Q: What does HSE06 give for NaUI6 in C2?
A: The theoretical bandgap energy is 1.75 eV.

Q: What does r²SCAN+rVV10 give for magnesium amidoborane monoammoniate (Mg(NH3)(H5BN)2) in P21/c?
A: The N 2p electron count per atom (filled states) is 4.4, the mean energy of the filled nitrogen 2p states measured from the valence band edge is -4.32 eV, the H 1s electron count per atom (filled states) is 0.7, the mean energy of the filled hydrogen 1s states measured from the valence band edge is -4.04 eV, the B 2p electron count per atom (filled states) is 2.4 and the mean energy of the filled boron 2p states measured from the valence band edge is -2.39 eV.

Q: What does r2SCAN give for SrAlTaO5 in C2/c (at 600 K)?
A: The cubic anharmonic force as a percentage of the harmonic force at classical thermal displacements is 21, the percent of heat-carrying phonon scattering due to four-phonon processes is 18 and the 100 × κC/(κP + κC) is 25.

Q: What does r2SCAN give for La2PdSn6 in Amm2?
A: The modulus of rigidity (G) is 38.6 GPa, the modulus of elasticity in tension is 96.5 GPa, the Poisson's coefficient ν is 0.25, the density is 7.35 g cm⁻³, the inverse volume compressibility is 64.2 GPa and the universal elastic anisotropy (AU) is 0.12.

Task: estimate the r²SCAN+U result for Ni3V(PO4)4 in Pm.
Answer: on-site magnetic moment m_V 0.11 μB

Q: What does HSE06 give for calcium tellurite (CaTeO3) in R-3?
A: The theoretical bandgap energy is 4.65 eV.

Task: estimate the HSE06 + spin-orbit coupling result for free carriers (electrons) in alpha-tin monosulfide in Pnma.
Answer: maximum PF/τ at 300 K 12 ×10¹⁰ W/(m K² s), maximum PF/τ at 600 K 40 ×10¹⁰ W/(m K² s) and maximum PF/τ at 900 K 76 ×10¹⁰ W/(m K² s)

Q: What does HSE06 + spin-orbit coupling give for Si0.28125Ge0.71875/Si0.5625Ge0.4375 on Si(001)?
A: The band offset CBM(Si0.5625Ge0.4375) − CBM(Si0.28125Ge0.71875) is -0.112 eV, the band offset VBM(Si0.28125Ge0.71875) − VBM(Si0.5625Ge0.4375) is 0.298 eV, the theoretical bandgap of Si0.28125Ge0.71875 is 0.630 eV and the theoretical bandgap of Si0.5625Ge0.4375 is 0.816 eV.